| Formula | Symmetry | Theory | Result |
|---|---|---|---|
| Cs3NiO2(O2)2 | #15 | r2SCAN+U | density 3.99 g/cm³; energy above competing phases 22 meV/atom |
| LiSbS2 | C2/c | r2SCAN+rVV10 | density 3.81 g/cm³; energy above competing phases 10 meV/atom; cohesive energy 3.43 eV/atom |
| Rb2MgBr4 | I4/mmm | r2SCAN meta-GGA | density 3.55 g/cm³; energy above competing phases 7 meV/atom; cohesive energy 3.10 eV/atom |
| KCuTe | #63 | GGA-PBE | density 3.67 g/cm³; cohesive energy 2.77 eV/atom |